## La2FeZnC [P4/mmm]
DFT-r2SCAN results
net magnetic moment: 0.00 μB/atom

## Co3NiO8 [R-3m], 2D slab, 1-layer
r2SCAN+rVV10 results
net magnetic moment: 0.25 μB/atom

## RbPb2CeBr8 [P2/m]
r2SCAN+U results
net magnetic moment: 0.08 μB/atom

## La4ZnTe3 [Cmmm]
rev-vdW-DF2 results
net magnetic moment: 0.00 μB/atom

## MgFeF6 [R-3]
r2SCAN+rVV10 results
net magnetic moment: 0.50 μB/atom

## KAmS2 [R-3m]
r2SCAN+rVV10 results
net magnetic moment: 1.50 μB/atom

## K3AcU2Te6 [C2/m]
r2SCAN+rVV10 results
net magnetic moment: 0.50 μB/atom

## Cs3NpCl6 [C2/m]
r2SCAN+rVV10 results
net magnetic moment: 0.40 μB/atom

## Pb3W2O9 [R-3m]
r2SCANh results
net magnetic moment: 0.00 μB/atom

## La3Cr2N6 [I4/mmm], spins antiparallel between neighbouring (110) planes
MS-PBEl results
net magnetic moment: 0.00 μB/atom

## FrCrMo2O8 [P-3m1]
r2SCAN+U results
net magnetic moment: 0.00 μB/atom

## Au2RuO5 [P1]
DFT-r2SCAN results
net magnetic moment: 0.00 μB/atom

## Ce3Rh3Si2 [Pnma]
DFT-r2SCAN results
net magnetic moment: 0.35 μB/atom

## Cu3VO4 [I-42m]
r2SCAN+U+rVV10 results
net magnetic moment: 0.00 μB/atom

## Sr3CaMnO6 [R-3c]
r2SCAN+U results
net magnetic moment: 0.00 μB/atom

## Fe2VSi [Fm-3m]
DFT-r2SCAN results
net magnetic moment: 0.00 μB/atom

## Si6B7P7H36 [C2]
DFT-r2SCAN results
net magnetic moment: 0.00 μB/atom

## Tl2CeAcSe4 [P2/m]
r2SCAN+rVV10 results
net magnetic moment: 0.12 μB/atom

## CaMn(PO4)2 [C2/m]
r2SCAN+U results
net magnetic moment: 0.00 μB/atom

## Y8Ag2In [C2/m]
DFT-r2SCAN results
net magnetic moment: 0.09 μB/atom

## Ga2WN4 [R-3]
DFT-r2SCAN results
net magnetic moment: 0.00 μB/atom

## Au7Co [Fm-3m]
DFT-PBEsol results
remark: not the ground state
net magnetic moment: 0.21 μB/atom

## LaIrRhO6 [P312]
DFT-HSE06 results
remark: not the ground state
net magnetic moment: 0.33 μB/atom

## Mg4NbRh4Ga [R-3m]
DFT-r2SCAN results
net magnetic moment: 0.00 μB/atom